DFT results

Compound	Symmetry	Case	Method	Result
Li2O	Fm-3m	-	r²SCAN	rms vibrational amplitude of lithium along a single axis at T = 298 K 0.095 Å; rms vibrational amplitude of oxygen along a single axis at T = 298 K 0.073 Å
V3CSe3	P21/m	-	r²SCAN	PDOS(E<sub>F</sub>) of vanadium 3d orbitals per eV per atom of V 0.57; PDOS(E<sub>F</sub>) of carbon 2p orbitals per eV per atom of C 0.018; PDOS(E<sub>F</sub>) of selenium 4p orbitals per eV per atom of Se 0.069
monoclinic ThB<sub>2</sub>O<sub>5</sub>	C2/c	-	r²SCAN	B/G 2.03; longitudinal acoustic velocity 4.81 km s⁻¹; transverse acoustic velocity 2.62 km s⁻¹; mean acoustic wave velocity 2.93 km s⁻¹; T<sub>D</sub> 373 K; κ<sub>min</sub> 1.0 W/m-K
double perovskite RuYSr<sub>2</sub>O<sub>6</sub>	-	at 600 K	r²SCAN	lattice thermal conductivity (κ<sub>l</sub>) along [100] 1.7 W/m-K; κ<sub>L</sub>,b 1.7 W/m-K; κ<sub>L</sub> along c 1.8 W/m-K
monoclinic ZnCu<sub>11</sub>Y	C2/m	-	r²SCAN	PDOS(E<sub>F</sub>) of yttrium 4d orbitals per eV per atom of Y 0.75; PDOS(E<sub>F</sub>) of copper 3d orbitals per eV per atom of Cu 0.093; PDOS(E<sub>F</sub>) of zinc 3d orbitals per eV per atom of Zn 0.010
(10-11)-oriented 1H-AlCaSi surface	-	terminated by Si over Ca	r²SCAN	work function Φ 4.0 eV
monoclinic HfMgSm<sub>2</sub>O<sub>6</sub>	P2<sub>1</sub>/c	-	r²SCAN	G-modulus 84 GPa; Young modulus 214 GPa
β-Rb2CO3	Pnma	-	r²SCAN	nearest-neighbour C–O distance 1.29 Å; nearest-neighbour Rb–O distance 2.81 Å